## Ba2ScCrN4 (space group No. 29)
r²SCAN results
volume of the unit cell (Z = 8): 1087 Å³

## L12 Ag3Au
WC results
conventional cell volume (4 atoms): 67.28 Å³

## Rb2GeSnIBr5 (space group No. 47)
GGA-PBEsol results
unit-cell volume: 361.3 Å³
number of formula units Z: 1

## Cs2MnSe2 (space group No. 49)
r2SCAN+rVV10 results
unit cell volume (Z = 10): 2104 Å³

## NbVN2 (space group P-6m2)
SevenNet-l3i5 (machine-learned potential) results
unit cell volume (4 atoms): 39.93 Å³

## β-Sn
PET-OMAD-S (machine-learned potential) results
cell volume V: 107.1 Å³
number of atoms in the cell: 4

## BaCdS2 (space group R-3m)
HSE06+D3 results
cell volume V (hexagonal axes, Z = 3): 294.8 Å³

## CoCrPaO6 (space group No. 2)
r2SCAN+U results
unit-cell volume: 220.7 Å³
number of atoms in the cell: 18

## Tb(SH)S (space group No. 11)
r²SCAN results
volume of the conventional unit cell: 154.3 Å³
number of atoms in the cell: 8

## HfZrTi2Mn8 (space group No. 160)
r²SCAN results
cell volume V (hexagonal axes): 546.1 Å³
number of formula units Z: 3
volume per atom: 15.17 Å³

## Li2ZnMnF6 (space group R-3)
r²SCAN results
volume of the conventional unit cell (hexagonal axes): 333.3 Å³
number of atoms in the cell: 30

## RaPb2Cl6 (space group No. 71)
r2SCAN+rVV10 results
unit cell volume: 544.1 Å³
number of atoms in the cell: 18

## Li2NbBiO6 (space group No. 146)
SevenNet-0 (machine-learned potential) results
unit-cell volume (hexagonal axes): 371.8 Å³
number of formula units Z: 3

## Mg5Se2STe2 (space group No. 8)
MS0 results
volume of the conventional unit cell (20 atoms): 565.8 Å³

## In2GaP3 (space group No. 9)
SevenNet-0 (machine-learned potential) results
unit cell volume: 584.3 Å³
number of formula units Z: 4

## Sc2Sn2O7 (space group Pmmn)
r2SCAN+rVV10 results
cell volume: 250.6 Å³
number of formula units Z: 2

## Zn3WO6 (space group No. 33)
r²SCAN results
unit cell volume: 443.2 Å³
number of atoms in the cell: 40
volume per atom: 11.08 Å³

## Tl2PoSe4 (space group No. 122)
r2SCAN+rVV10 results
volume of the conventional unit cell: 847.8 Å³
number of formula units Z: 4
volume per atom: 30.28 Å³

## Heusler NbRu2Ga (space group No. 225)
r2SCAN-L results
unit cell volume: 236.2 Å³
number of atoms in the cell: 16

## Ca2Ga4Se7S (space group No. 6)
GGA-PBEsol results
volume of the unit cell: 337.0 Å³
number of formula units Z: 1

## LaTaO4 (space group No. 36)
PET-OMAD-S+D3(BJ) (machine-learned potential) results
conventional cell volume: 330.4 Å³
number of atoms in the cell: 24

## LuSc5Ta2O14 (space group No. 5)
PET-MAD-S 1.6+D3(BJ) (machine-learned potential) results
cell volume V: 508.8 Å³
number of atoms in the cell: 44

## ThPt3B (space group P4mm)
r²SCAN results
volume of the conventional unit cell (5 atoms): 83.35 Å³
volume per atom: 16.67 Å³

## CrCo7Rh (space group No. 44)
GGA-PBEsol results
remark: doubtful
unit cell volume (18 atoms): 193.0 Å³
volume per atom: 10.72 Å³

## NbO2 (space group No. 12)
MACE-MPA-0 (machine-learned potential) results
unit cell volume (24 atoms): 337.0 Å³

## NbW2Mo3S6Se6 (space group No. 189)
GFN1-xTB (tight binding) results
volume of the unit cell: 323.6 Å³
number of formula units Z: 1

## Tl2HfF6 (space group No. 164)
HSE results
unit cell volume: 166.7 Å³
number of formula units Z: 1

## CsScTe2 (space group No. 40)
GGA-PBEsol results
unit-cell volume (Z = 4): 761.6 Å³

## ZrNb2MoSi4 (space group No. 166)
GGA-PBEsol results
volume of the unit cell (hexagonal axes, 24 atoms): 403.4 Å³

## ZrPtS2Se2 (space group No. 6)
rev-vdW-DF2 results
cell volume V (Z = 1): 130.8 Å³

## Al4PbSi (space group No. 160)
MACE-MPA-0 (machine-learned potential) results
remark: doubtful: it relaxed to a cell whose proportions differ from the given one's by over 8%
unit-cell volume (hexagonal axes, Z = 3): 378.7 Å³

## YTe (space group P-6m2)
GGA-PBEsol results
unit-cell volume: 56.70 Å³
number of formula units Z: 1